Computed values

GGA-PBEsol predicts that Pt2InP [Pmn21] has a unit cell volume (Z = 2) of 134.5 Å³ and a volume per atom of 16.82 Å³.
GGA-PBEsol predicts that GaAl4As5 [Cm] has a unit cell volume (20 atoms) of 457.8 Å³.
GGA-PBE gives Bi2YO4I [P4/mmm, No. 123] a unit cell volume (Z = 1) of 151.4 Å³.
r2SCAN+rVV10 gives Sn5SbTe4 [I4/mmm, No. 139] a unit cell volume (Z = 2) of 618.0 Å³ and a volume per atom of 30.90 Å³.